First-principles data

r²SCAN gives the orthorhombic IrNbSi (001) surface (space group Pnma) (top layer Nb, then Si) a work function of 4.28 eV.
rVV10 predicts that the (010) surface of Sc3Cu (space group Immm) (9.5 Å film) has a work function of 3.55 eV.
r²SCAN gives the orthorhombic CoSi₂ (201) surface (space group Cmce) (top layer Si, then Co₂Si₂) a work function of 5.02 eV. Measurements on CoSi2 (Fm-3m) find a work function of 4.62 eV (polycrystal).
HSE predicts that the monoclinic CuAg₂Co₂ (001) surface (space group C2/m) (16.6 Å film) has a work function of 4.04 eV.
r²SCAN predicts that the trigonal Ga₃Ni₂ (0001) surface (space group P3̄m1) (top layer Ga, then Ni) has a work function of 4.63 eV.
r2SCAN+rVV10 predicts that the TiP-type HfAs (101̄0) surface has a work function of 4.15 eV.
r²SCAN gives the cubic Rh₂MgSi (210) surface (space group Fm3̄m) a work function of 3.75 eV.
r2SCAN+SOC gives the orthorhombic Ga₄IrCa (001) surface (space group Pmma) (20.7 Å film) a work function of 3.34 eV.
GGA-PBEsol predicts that the (001) surface of Sc4In2O (space group I4/mmm) (15.1 Å film) has a work function of 3.61 eV.
r²SCAN predicts that the hexagonal Ga₃MgSc₅ (0001) surface (space group P6₃/mcm) has a work function of 3.01 eV.
r²SCAN predicts that the (001) surface of Sc2Te (space group Pnma) has a work function of 3.57 eV.
r²SCAN predicts that the tetragonal AuPt₃Sr₂Si₄ (001) surface (space group P4̄m2) (top layer Si, then PtAu) has a work function of 4.80 eV.
r²SCAN gives the hexagonal Al₃AgCa₃Ge₂ (112̄1) surface (space group P6̄2m) (top layer a half layer of AgAl, then Ca) a work function of 3.37 eV.
r²SCAN gives the tetragonal ZnRh₂Mo (110) surface (space group P4/mmm) (3.9 Å film) a work function of 4.65 eV.
r²SCAN predicts that the hexagonal Tb₅Si₃B (0001) surface (space group P6₃/mcm) (top layer Tb₃Si₃, then Tb₂B) has a work function of 3.67 eV.
r²SCAN gives the tetragonal ZnNi₂Si (001) surface (space group P4/mmm) (no spin) a work function of 3.92 eV.
r²SCAN gives the tetragonal GaCuPt₂Sr (100) surface (space group I4̄m2) (8.3 Å film) a work function of 3.61 eV.
r²SCAN predicts that the rhombohedral Y₂NS (101̄4) surface (space group R3̄m) (top layer Y, then NS) has a work function of 2.03 eV.
r2SCAN+D3(BJ) predicts that the tetragonal PdRh₄Ti₅ (101) surface (space group P4/mmm) (11.5 Å film) has a work function of 3.85 eV.
HSE gives the monoclinic IrSbAs (001) surface (space group P2₁/c) (5.9 Å film) (remark: doubtful) a work function of 4.61 eV.
r2SCAN+rVV10 gives the (11-21) surface of Cs2Au3Br (space group P-3m1) a work function of 2.99 eV.
r²SCAN gives the cubic Rh₄LaSr (110) surface (space group F4̄3m) (top layer a half layer of Rh, then SrLaRh₂) a work function of 3.32 eV.
r²SCAN gives the tetragonal Sn₃PtBa (112) surface (space group I4mm) (top layer Pt, then BaSn₂) a work function of 3.74 eV.
r²SCAN predicts that the (01-14) surface of MnAl9Si2 (space group P-3m1) has a work function of 4.16 eV.